crystal; symmetry; case; theory; remark; result
orthorhombic Cs₃IO₅; Cmcm; Cl_O, at (x, y, z) = (0.19, 0.75, 0.25), Wyckoff 8g; r²SCAN with HSE06 band edges; -; "number of unpaired electrons in the +1 charge state 0.00; number of unpaired electrons in the 0 charge state 1; number of unpaired electrons in the -1 charge state 0.00"
orthorhombic YBiO₃; Pnma; Fe_Y; r²SCAN with HSE06 band edges; further charges may be stable; "number of unpaired electrons in the +1 charge state 4; number of unpaired electrons in the 0 charge state 5; number of unpaired electrons in the -1 charge state 4"
tetragonal Ba₂HfO₄; I4/mmm; N_O, Wyck. 4c, x/a = 0, y/b = 0.5, z/c = 0; r²SCAN with HSE06 band edges; -; "number of unpaired electrons in the 0 charge state 1; number of unpaired electrons in the -1 charge state 0.00"
orthorhombic SrY₂O₄; Cmcm; Oᵢ; r²SCAN with HSE06 band edges; -; "number of unpaired electrons in the +1 charge state 1; number of unpaired electrons in the 0 charge state 0.00; number of unpaired electrons in the -2 charge state 0.00"